Computed values

Ti2NiAl3 (R-3m)
functional: r2SCAN meta-GGA
unit cell volume (hexagonal axes, Z = 3): 264.7 Å³

HfZn3Al2Ga (C2/m)
functional: HSEsol
unit-cell volume: 247.8 Å³
number of atoms in the cell: 14

hexagonal Ni2Si
functional: DFT (PBEsol)
cell volume (Z = 2): 64.17 Å³
volume per atom: 10.70 Å³

WMoO6 (Pmn21)
functional: rev-vdW-DF2
conventional cell volume: 203.8 Å³
number of formula units Z: 2

Ba3ThN2Br (R3m)
functional: r²SCAN+rVV10
volume of the unit cell (hexagonal axes, 21 atoms): 601.6 Å³

BaSb2O6 (P-31m)
functional: r2SCAN meta-GGA
cell volume (Z = 1): 142.5 Å³

2H-TaSe2 (P63/mmc)
functional: r²SCAN+D3(BJ)
unit cell volume: 133.5 Å³
number of atoms in the cell: 6

Zn4PbTe5 (R-3m)
functional: PET-OMat-S (machine-learned potential)
cell volume (hexagonal axes, 30 atoms): 787.0 Å³

NbV2Cl6 (P-31c)
functional: r²SCAN+U+rVV10
unit cell volume (Z = 2): 390.1 Å³

V2ZrTiN4 (Cmmm)
functional: PET-MAD-S 1.6 (machine-learned potential)
remark: not the ground state
unit cell volume (16 atoms): 156.7 Å³

AgAuSiSSe2 (P21)
functional: DFT (PBEsol)
remark: doubtful: it relaxed to a cell whose proportions differ from the given one's by over 8%
unit cell volume (Z = 2): 296.1 Å³
volume per atom: 24.68 Å³

Fe2Co3PdPt (Cm)
functional: HISS
volume of the conventional unit cell (Z = 2): 192.9 Å³

Ca2Zn3S4Se (I-4m2)
functional: r²SCAN+D4
unit-cell volume (20 atoms): 478.0 Å³

RbAg2NbS4 (C2)
functional: r²SCAN+rVV10
unit cell volume (Z = 4): 881.6 Å³

RbSbF6 (R-3)
functional: HSE06 hybrid DFT
unit cell volume (hexagonal axes): 604.3 Å³
number of atoms in the cell: 24

BNH5Cl (Cmc21)
functional: r²SCAN+rVV10
unit cell volume (Z = 4): 308.5 Å³

Ba2CrWO6 (I4/mmm)
functional: r²SCAN+U
unit cell volume (20 atoms): 276.2 Å³

Rb4CuPBr3 (P-6m2)
functional: RPBE
unit-cell volume: 388.8 Å³
number of atoms in the cell: 9

GeTe2 (P-3m1)
functional: vdW-DF-cx
unit-cell volume: 81.24 Å³
number of atoms in the cell: 3

SnZnO2 (P4mm)
functional: DFT-LDA
volume of the conventional unit cell: 62.62 Å³
number of atoms in the cell: 4
volume per atom: 15.65 Å³

Pb2NbZrO6 (Fm-3m)
functional: DFT (PBE)
unit cell volume: 566.1 Å³
number of atoms in the cell: 40
volume per atom: 14.15 Å³

CdBiS2Cl (C2/m)
functional: HSE06 hybrid DFT
volume of the unit cell (20 atoms): 491.0 Å³
volume per atom: 24.55 Å³

Rb4HCl2Br (P2/m)
functional: vdW-DF-cx
volume of the unit cell: 282.4 Å³
number of formula units Z: 1

Nb4Ga3 (I4/mmm)
functional: DFT (PBEsol)
cell volume V: 234.1 Å³
number of atoms in the cell: 14

SnGe3Se4 (R-3m)
functional: r2SCAN meta-GGA
conventional cell volume (hexagonal axes): 561.0 Å³
number of formula units Z: 3

HfWN (P4/nmm)
functional: DFT (PBEsol)
cell volume V: 78.15 Å³
number of formula units Z: 2

Sn3SSe2 (Immm)
functional: r2SCAN meta-GGA
cell volume V: 313.9 Å³
number of formula units Z: 2
volume per atom: 26.16 Å³

Ru (Im-3m)
functional: DFT (PBEsol)
unit cell volume: 27.29 Å³
number of atoms in the cell: 2

β-NbRu
functional: DFT (PBE)
unit cell volume: 32.12 Å³
number of atoms in the cell: 2
volume per atom: 16.06 Å³

MoB2O6 (Pmn21)
functional: r²SCAN+U
unit cell volume: 236.9 Å³
number of atoms in the cell: 18

KMnFeO4 (P21/m)
functional: r²SCAN+U
volume of the unit cell (Z = 2): 188.6 Å³

AlBN2 (P-4m2)
functional: DFT-LDA
unit cell volume: 31.50 Å³
number of formula units Z: 1